Formula & Space group & Case & Functional & Result & observed \\
\hline
HfBaSi3O9 & P-6c2, No. 188 & P replacing Si & r²SCAN with HSE06 band edges & charge-state transition level (+/−) referenced to the VBM 5.07 eV; charge-state transition level (+/−) under the CBM 1.41 eV & - \\
ferric potassium sulfate & P-3, No. 147 & - & r²SCAN+U & distance to the convex hull 0.0 meV/atom; D_calc 2.95 g/cm3 & KFe(SO4)2 (yavapaiite, C2/m): density = 2.92 g/cm³ (calculated from X-ray cell) \\